Compound	Space group	Theory	Result
hexagonal RhCo6Pt	P-6m2	HSE06 hybrid DFT	magnetic moment 13.34 μB per formula unit
orthorhombic VPd6Au5	Immm	r2SCAN meta-GGA	total magnetic moment per formula unit 0.00 μ_B